Computed values

1. SrYAgSe₃ (space group P2₁/m, No. 11): PBEsol volume of the unit cell (12 atoms) 303.7 Å³, volume per atom 25.31 Å³